Calculated properties

Formula & Symmetry & Theory & Wavelength (dip in reflectance) [nm] & Reflectance (dip in reflectance) [%] \\
\hline
Sc2PtAg & P4/mmm & r²SCAN & 450 & 23 \\
LaNiPdSn2 & P4/nmm & r²SCAN & 460 & 37 \\
PdGaAl & F-43m & r²SCAN & 430 & 29 \\
Ca$_{3}$Pd$_{2}$Sn$_{4}$ & #12 & r²SCAN & 600 & 46 \\
La2MgPd & P4/mmm & r²SCAN & 540 & 49 \\
Ga$_{7}$Pt$_{3}$ & #229 & r²SCAN & 430 & 48 \\
Sc2Zn & Cmcm & r²SCAN & 550 & 48 \\
NiAs-type CrSb & #194 & r²SCAN & 440 & 47 \\
SrCaGaGe & Amm2 & r²SCAN & 500 & 42 \\
Bi$_{2}$LaZn & #139 & r2SCAN+rVV10 & 650 & 54 \\
IrLaSb & #189 & r²SCAN & 630 & 42 \\
CuGe$_{2}$Ti & #129 & r²SCAN & 440 & 51 \\
AgGa$_{2}$Sc$_{5}$ & #140 & r²SCAN & 430 & 35 \\
AuLa$_{2}$Ni & #31 & r²SCAN & 480 & 53 \\
FeNiTiZn & #216 & r²SCAN & 670 & 49 \\
SbSnTa & #70 & r²SCAN & 440 & 51 \\
Y4SbTeSe2 & P2/m & r2SCAN+rVV10 & 500 & 23 \\
ScZr2Ru2 & Cmcm & r²SCAN & 440 & 48 \\
AuBa$_{4}$ & #221 & r²SCAN & 460 & 54 \\
Ag$_{3}$Ca$_{2}$Ga$_{4}$Zn & #115 & r²SCAN & 400 & 41 \\
Br$_{3}$Cl$_{2}$NY$_{4}$ & #12 & r2SCAN+rVV10 & 580 & 30 \\
AgCZr$_{2}$ & #166 & r²SCAN & 540 & 32 \\
Ta4AuAlC2 & P-6m2 & r²SCAN & 460 & 42 \\
AlNi$_{4}$ZnZr$_{2}$ & #164 & r²SCAN & 610 & 45 \\
Pt$_{5}$Sc$_{6}$Sn & #10 & r²SCAN & 440 & 28 \\
HfMg$_{3}$Pd$_{4}$ & #139 & r²SCAN & 430 & 38 \\
AgBa$_{2}$Bi$_{2}$ & #12 & r2SCAN+rVV10 & 390 & 37 \\
Cu$_{3}$GeSe$_{4}$ & #121 & r²SCAN & 520 & 21 \\
As$_{2}$RuTi$_{6}$ & #189 & r²SCAN & 470 & 47 \\
Rh$_{2}$Te$_{2}$Y$_{7}$ & #44 & r²SCAN & 530 & 36 \\
Al$_{2}$GaY & #63 & r²SCAN & 740 & 52 \\
PS$_{2}$Sc$_{6}$Te$_{3}$ & #12 & r²SCAN & 450 & 25 \\